{"formula": "SrLu2O4", "sg": "Cmcm", "xc": "DFT-r2SCAN", "total (electronic + ionic) dielectric constant": 17.5}
{"formula": "Cs2Li2HfSe4", "sg": "C222, #21", "xc": "DFT-PBEsol", "total (electronic + ionic) dielectric constant": 8.8}
{"formula": "Mg2Zn2STe3", "sg": "Pmm2", "case": "+1% uniaxial strain along [100]", "xc": "DFT-r2SCAN", "total (electronic + ionic) dielectric constant": 9.3}
{"formula": "BaCa5Te6", "sg": "C2/m, #12", "xc": "r2SCAN and r2SCAN+rVV10", "total (electronic + ionic) dielectric constant": 11.8}
{"formula": "Ca3Ge2As4", "sg": "P21/c", "xc": "r2SCAN+rVV10", "total (electronic + ionic) dielectric constant": 16.5}
{"formula": "CaSiAs2", "sg": "I-42d, #122", "xc": "DFT-r2SCAN", "total (electronic + ionic) dielectric constant": 24.7}
{"formula": "β-Tm2Si2O7", "xc": "DFT-r2SCAN", "total (electronic + ionic) dielectric constant": 8.4}
{"formula": "Hf3Ni4Bi2Sb2", "sg": "I-42m", "xc": "DFT-r2SCAN", "total (electronic + ionic) dielectric constant": 22.4}